Formula; Symmetry; Case; Theory; Remark; Result
non-crystalline Si0.4N0.4O0.2; -; Ga replacing Si (Ga_Si), mean over sites; DFT-r2SCAN; "the same calculation in HSE06 failed its lab check in oxides; a learned potential made the glass"; "acceptor ionization energy (0/-) 0.40 eV; trap level Et − Ev (-/2-) 3.64 eV"
Cu2AlBSe4; I-4; Mg replacing Cu (Mg_Cu), site 2c at 0 0.5 0.25; r2SCAN with HSE06 band edges; -; "trap level Et − Ev (+/-) 2.18 eV; trap depth Ec − Et (+/-) 0.46 eV"
Ruddlesden-Popper distrontium stannate; I4/mmm; Sn self-interstitial (Sn_i); DFT-HSE06; further charges may be stable; "trap level Et − Ev (4+/2+) 1.89 eV; trap depth Ec − Et (4+/2+) 2.62 eV; trap level Et − Ev (2+/0) 3.88 eV; trap depth Ec − Et (2+/0) 0.63 eV"
BiGaTeO6; P312; Pb on Bi's site; DD-RSH-CAM; -; "trap level Et − Ev (+/0) 1.09 eV; donor ionization energy (+/0) 3.34 eV; acceptor ionization energy (0/-) 1.26 eV; trap depth Ec − Et (0/-) 3.17 eV"
Sr2(CN2)Cl2; C2/m; N-site vacancy (V_N); DD-RSH-CAM; -; "trap level Et − Ev (+/0) 5.38 eV; donor ionization energy (+/0) 1.74 eV; acceptor ionization energy (0/-) 6.07 eV; trap depth Ec − Et (0/-) 1.05 eV; trap level Et − Ev (-/2-) 6.70 eV; trap depth Ec − Et (-/2-) 0.43 eV"
delafossite silver gallate; R-3m; Ga self-interstitial (Ga_i); r2SCAN with HSE06 band edges; further charges may be stable; "trap level Et − Ev (3+/2+) 0.31 eV; trap depth Ec − Et (3+/2+) 1.71 eV; trap level Et − Ev (2+/+) 0.87 eV; trap depth Ec − Et (2+/+) 1.15 eV; trap level Et − Ev (+/0) 1.98 eV; donor ionization energy (+/0) 0.04 eV"
Rb2(OH)Br; P21/m; S replacing Br (S_Br); DD-RSH-CAM; -; "trap level Et − Ev (+/0) 2.30 eV; donor ionization energy (+/0) 5.35 eV; acceptor ionization energy (0/-) 4.47 eV; trap depth Ec − Et (0/-) 3.18 eV"
grossular garnet Ca3Al2Si3O12; -; Pr replacing Ca (Pr_Ca); DFT-HSE06; 4f levels left out; "trap level Et − Ev (+/0) 5.81 eV; donor ionization energy (+/0) 1.26 eV; acceptor ionization energy (0/-) 7.05 eV; trap depth Ec − Et (0/-) 0.01 eV"